We ran r2SCAN+rVV10 with HSE06 band edges on As_In in InAsS4 (I-4) and found that its transition level above valence band (-1/-2) is 2.50 eV and its transition level below conduction band (-1/-2) is 0.43 eV.

We ran HSE on H_i in ZnCdSe2 (Pmn2_1) and found that its transition level above valence band (+1/-1) is 1.49 eV and its transition level below conduction band (+1/-1) is 0.36 eV.

We ran HSE on H_i in anticotunnite lithium oxide and found that its transition level above valence band (+1/-1) is 4.10 eV and its transition level below conduction band (+1/-1) is 3.39 eV.

We ran HSE on As_Cu in Cu4KAsS4 (P2_1) (Wyckoff position 2a (0.42, 0.12, 0.87)) and found that its transition level above valence band (+2/+1) is 0.19 eV, its transition level below conduction band (+2/+1) is 2.06 eV, its transition level above valence band (+1/0) is 0.89 eV, its transition level below conduction band (+1/0) is 1.36 eV, its transition level above valence band (0/-1) is 1.40 eV and its transition level below conduction band (0/-1) is 0.85 eV.

We ran DD-RSH-CAM on Se vacancy in Cu3NbSe2S2 (Cmm2) and found that its transition level above valence band (+1/0) is 1.14 eV and its transition level below conduction band (+1/0) is 1.63 eV.

When P vacancy in BaSi2P2 (P42mc) is calculated with HSE, the transition level above valence band (+1/0) is 0.60 eV, the transition level below conduction band (+1/0) is 0.74 eV, the transition level above valence band (0/-1) is 0.85 eV and the transition level below conduction band (0/-1) is 0.49 eV.

We ran DD-RSH-CAM on F on S's site in YPSe3S (P-1) and found that its transition level above valence band (+1/0) is 1.00 eV, its transition level below conduction band (+1/0) is 1.59 eV, its transition level above valence band (0/-1) is 1.41 eV and its transition level below conduction band (0/-1) is 1.19 eV.

When F_Te in SnPtTe (Pca2_1) is calculated with HSE (remark: further charges may be stable), the transition level above valence band (+1/0) is 0.17 eV and the transition level below conduction band (+1/0) is 0.00 eV.